InSrTlCl₆ in P3̄1c by r2SCAN+rVV10 -> E_above_hull 53 meV/atom, crystal binding energy relative to isolated atoms 3.51 eV atom⁻¹, calculated density 3.65 g/cm3, ΔE_f with SOC -1.838 eV atom⁻¹
TcCa₂K₃O₆ in C2/m by r²SCAN -> E_above_hull 11 meV/atom, crystal binding energy relative to isolated atoms 4.71 eV atom⁻¹, calculated density 3.70 g/cm3
WSr₂BaN₄ in Pbca by r²SCAN -> E_above_hull 0.0 meV/atom, crystal binding energy relative to isolated atoms 5.29 eV atom⁻¹, calculated density 5.95 g/cm3, ΔE_f with SOC -1.192 eV atom⁻¹
AlHI in P1̄ by r2SCAN+rVV10 -> E_above_hull 71 meV/atom, crystal binding energy relative to isolated atoms 2.80 eV atom⁻¹, calculated density 3.46 g/cm3, ΔE_f with SOC -0.283 eV atom⁻¹